Simulation summary

trigonal ScInPbCl6 [P312] | HSE06 | theoretical band gap: 4.3 eV
Ta2Si(101) (I4/mcm)/Bi2Te3(0001) (R-3m) interface | r²SCAN+rVV10 (remark: this method failed a lab check: work of separation) | work of separation: 1.60 J/m²
Pd3Al2 [I4/mmm] | r2SCAN (remark: metallic, and in good metals electrons carry most of the heat) | electronic thermal conductivity by Wiedemann Franz at 300 K: 110 W/(m K) | bulk over shear modulus: 3.15 | longitudinal sound speed: 5.27 km/s | transverse sound speed: 2.49 km/s | mean sound speed: 2.80 km/s | Debye temperature: 344 K | minimum lattice thermal conductivity: 0.97 W/(m K)
tetragonal Nb8Au [I4/mmm] | PET-OMat-S (machine-learned potential) (remark: without LO-TO splitting) | highest zone-center phonon: 217 cm⁻¹
tetragonal LiCePO [P4/nmm] | r2SCAN | electron density of states mass: 35 m_e | effective density of conduction states at 300 K: 5.3e+21 per cm³ | distance to the next conduction band: 0.00 eV | hole mass: 0.52 m_e | hole density of states mass: 0.91 m_e | effective density of valence states at 300 K: 2.2e+19 per cm³
monoclinic La8Sc2In [C2/m] | r2SCAN | elastic constant (C44): 27.2 GPa | elastic constant (C55): 13.8 GPa | elastic constant (C66): 24.4 GPa | elastic constant (C15): -5.6 GPa | elastic constant (C25): -0.4 GPa | elastic constant (C35): 6.1 GPa
rhombohedral YSc5AlN7 [R3m], ε_[1-100] = -3%, uniaxial | r²SCAN+D3(BJ) | energy relative to the unstrained cell: 12.29 meV/atom | uniaxial stress, positive in tension: -11.83 GPa
cubic RbPbRhF6 [F-43m], 2 GPa | HSE06 | electron effective mass: 0.69 electron masses
orthorhombic SrIr2Zn5 [Immm] | r2SCAN | absorption of a small sphere in water (400 to 700 nm): 21 μm²/μm³ | absorption of a small sphere in water (700 to 1350 nm): 7.1 μm²/μm³
tetragonal YNbO4 [I4_1/amd] | r2SCAN | lowest optical phonon at the zone centre (negative if imaginary): 87.31 cm⁻¹ | mean electronic relative permittivity: 3.771 | long-wavelength refractive index (mean over directions): 1.942 | birefringence (extraordinary less ordinary index): 0.146
orthorhombic Ag2GeSeS2 [Cmc2_1] | r2SCAN | electronic permittivity: 7.89 | ionic permittivity: 3.09 | refractive index: 2.81 | birefringence: 0.268 | reflectance below the gap: 0.225 | electronic polarisability: 23.5 Å³ per formula unit
4H-SiC, Ga-Sc pair (Ga(Si)–Sc(Si)) | HSE06 | binding energy (positive if they attract) (Ga_Si(0) + Sc_Si(0) → Ga_Si–Sc_Si(0)): 0.37 eV | binding energy (positive if they attract) (Ga_Si(-1) + Sc_Si(0) → Ga_Si–Sc_Si(-1)): 0.26 eV | binding energy (positive if they attract) (Ga_Si(-1) + Sc_Si(-1) → Ga_Si–Sc_Si(-2)): -0.48 eV
hexagonal Nb4ZnSnC2 [P-6m2], Li substitutional on Zn (Li(Zn)), 1/4 substitution | HSE06 | substitution energy: 1.1 eV
Li3CuGa4Si8O24 [C2] | HSE06 | theoretical band gap: 3.5 eV
orthorhombic MgCu14Ga [Amm2] | r2SCAN | states at the Fermi level per eV per atom of its element (Cu 3d): 0.11 | states at the Fermi level per eV per atom of its element (Ga 4s): 0.086 | states at the Fermi level per eV per atom of its element (Ga 4p): 0.51
ZrSi2(010) (Cmcm)/BaTiO3(100) (Amm2) interface | r²SCAN+rVV10 | shortest distance across: 2.15 Å